First-principles data

According to r²SCAN, YAuO3 (#57) has an average Bader charge of Y of 2.29 e, an average Bader charge of Au of 1.13 e and an average Bader charge of O of -1.14 e.
According to r²SCAN, YZrCo2Zn (#44) (remark: metallic, and in good metals electrons carry most of the heat) has a bulk/shear modulus ratio of 2.69, a longitudinal wave velocity of 4.83 km/s, a transverse sound velocity of 2.41 km/s, an average elastic wave velocity vm of 2.70 km/s, a θ_Debye of 313 K and a lower limit of lattice thermal conductivity of 0.81 W m⁻¹ K⁻¹.